V₂CoIr (P4/mmm, #123); DFT-r2SCAN; g(EF): 1.01 per eV per atom
V₂MoSe₂S₄ (P3m1, #156); r2SCAN+rVV10; g(EF): 0.19 per eV per atom
Y₈ZnGe₃Te₄ (R3̄m, #166); r2SCAN+rVV10; g(EF): 0.35 per eV per atom
CaPd₃Sn₂ (C2/m, #12); DFT-r2SCAN; g(EF): 0.46 per eV per atom
Ni5PdTe8 (F-43m); DFT-r2SCAN; g(EF): 0.53 per eV per atom
WFeNi₂ (I4̄m2, #119); DFT-r2SCAN; g(EF): 0.88 per eV per atom
YMn₆AlGe₅ (P6̄m2, #187); DFT-r2SCAN; g(EF): 0.48 per eV per atom
Zr₃Fe₂Ir (P4/mmm, #123); DFT-r2SCAN; g(EF): 0.61 per eV per atom
CeRhAl₄Si₂ (P4/mmm, #123); DFT-r2SCAN; g(EF): 0.36 per eV per atom
Ti₄Ni₃Rh (R3̄m, #166); DFT-r2SCAN; g(EF): 1.07 per eV per atom
Ba₂NiPdZn₆ (Fm3̄m, #225); DFT-r2SCAN; g(EF): 0.33 per eV per atom
V₁₀Fe (C2/m, #12); DFT-r2SCAN; g(EF): 1.12 per eV per atom
MgPd₂Ag (P4/mmm, #123); DFT-r2SCAN; g(EF): 0.26 per eV per atom
Sr₄PdIn₃ (Pmm2, #25); DFT-r2SCAN; g(EF): 0.54 per eV per atom
Ba₆Co₂ON₆ (R3̄, #148); DFT-r2SCAN; g(EF): 0.30 per eV per atom
CrRh6Zn5 (Cmmm); DFT-r2SCAN; g(EF): 0.46 per eV per atom
ScRuCuIn (Pmmm, #47); DFT-r2SCAN; g(EF): 0.53 per eV per atom
CuGa₂ (I4/mcm, #140); DFT-r2SCAN; g(EF): 0.34 per eV per atom
Sm₅Ge₃C (P6₃/mcm, #193); DFT-r2SCAN; g(EF): 0.86 per eV per atom
AgAu₄Zn₁₅ (P4/mmm, #123); DFT-r2SCAN; g(EF): 0.23 per eV per atom
Ta₂AlB₆ (P6/mmm, #191); DFT-r2SCAN; g(EF): 0.22 per eV per atom
MgTiPt14 (P4/mmm); DFT-r2SCAN; g(EF): 1.05 per eV per atom
TaCu5Zn4 (P4/mmm); DFT-r2SCAN; g(EF): 0.35 per eV per atom
ZrNb₄Mn₅ (P4/mmm, #123); DFT-r2SCAN; g(EF): 0.51 per eV per atom